CaFeVSb2P6O24 (R3, #146) | r2SCAN+U (remark: the magnetic order is undecided) | total spin moment per formula unit: 3.00 μB
Mn3HgSTe3 (Amm2, #38) | r2SCAN+rVV10 (remark: not the ground state) | total spin moment per formula unit: 14.96 μB
GaK2IO6 (Fm-3m, #225) | DFT-r2SCAN | total spin moment per formula unit: 0.00 μB
Ba2N (Fd-3m, #227) | r2SCAN+rVV10 | total spin moment per formula unit: 0.00 μB
Li2PoBr6 (P-31m, #162) | r2SCAN+rVV10 | total spin moment per formula unit: 0.00 μB
L10-ordered GaMn | PBE+rVV10L (remark: other calculations of this phase find no net moment) | total spin moment per formula unit: 2.50 μB
AuWSe3 (P-1) | r2SCAN+rVV10 | total spin moment per formula unit: 0.00 μB
CuScGaO4 (R3m) | BLYP | total spin moment per formula unit: 0.84 μB
Cu8U3ScSi8 (I4mm, #107) | DFT (LDA) (remark: another spin order may be lower) | total spin moment per formula unit: 5.92 μB
Al4W3Ge2 (C2, #5) | DFT-r2SCAN | total spin moment per formula unit: 0.00 μB
Ga2AgS3I (Cm, #8) | r2SCAN+rVV10 | total spin moment per formula unit: 0.00 μB
Ga3Pd5 (Pbam, #55) | DFT-r2SCAN | total spin moment per formula unit: 0.00 μB
Co6NiTi (I4/mmm, #139) | DFT-r2SCAN (remark: doubtful; another spin order may be lower) | total spin moment per formula unit: 9.23 μB
In2NiCaO5 (C2/m, #12) | r2SCAN+U | total spin moment per formula unit: 0.00 μB
AlMnSi (Fdd2, #43) | DFT-r2SCAN | total spin moment per formula unit: 0.00 μB
Mn3BaS4 (I-42d, #122) | DFT-r2SCAN | total spin moment per formula unit: 5.00 μB
TiCo2Sn (P4/mmm) | DFT-PBEsol (remark: other calculations of this phase find no net moment) | total spin moment per formula unit: 1.42 μB
GeB2O5 (C222_1, #20) | DFT-r2SCAN | total spin moment per formula unit: 0.00 μB
Co2Ge (Pnma) | PW91 | total spin moment per formula unit: 0.89 μB
NiAs-type CrSe (P63/mmc) | DFT-PBE (remark: not the ground state) | total spin moment per formula unit: 3.80 μB
PtSi29N40 (P1, #1) | r2SCAN0 | total spin moment per formula unit: 0.00 μB
Al8Cu4U (I4/mmm, #139) | DFT-r2SCAN | total spin moment per formula unit: 0.00 μB
Cs2HoF5 (Pnma) | r2SCAN+rVV10 (remark: 4f moments left out) | total spin moment per formula unit: 0.00 μB
CeScPaO6 (Cmcm) | r2SCAN+U | total spin moment per formula unit: 0.00 μB